Simulation summary

At the r2SCAN+U level, Ca3Fe2Si3O12 (space group Ia-3d) shows an isochoric heat capacity (50 K) of 24 J/(mol K), an isochoric heat capacity (100 K) of 110 J/(mol K), an isochoric heat capacity (200 K) of 260 J/(mol K), an isochoric heat capacity (298 K) of 346 J/(mol K), an isochoric heat capacity (600 K) of 446 J/(mol K) and an isochoric heat capacity (1000 K) of 478 J/(mol K). Experiment gives it a heat capacity of 351.9 J/(mol K) (andradite, 298 K, from fitted Cp equation, calorimetry).